BEEF-vdW run on orthorhombic SrIr intermetallic (space group Pnma) finished: unit-cell volume (Z = 4) = 229.5 Å³
r2SCAN run on cubic Pt3Au intermetallic (space group Pm-3m) finished: unit-cell volume = 63.16 Å³, number of formula units Z = 1, volume per atom = 15.79 Å³
revPBE+D3(BJ) run on Hg2BiCl (space group R3m) finished: unit-cell volume (hexagonal axes) = 394.8 Å³, number of atoms in the cell = 12
r2SCAN run on monoclinic I1 O2 Pb1 Sb1 (space group P21/m) finished: unit-cell volume (Z = 2) = 247.3 Å³
PBE run on monoclinic TaSe2 (tantalum selenide) (space group C2/m) finished: unit-cell volume = 307.8 Å³, number of formula units Z = 4
r²SCAN+rVV10 run on TlPdF6 (space group P-1) finished: unit-cell volume = 109.1 Å³, number of formula units Z = 1
r2SCAN run on Ti2Co2Sn (space group P4/mbm) finished: unit-cell volume = 147.8 Å³, number of atoms in the cell = 10, volume per atom = 14.78 Å³
PET-OMat-S (machine-learned potential) run on orthorhombic InGa2AlAs4 (indium gallium aluminum arsenide) (space group Amm2) finished: unit-cell volume = 402.6 Å³, number of formula units Z = 2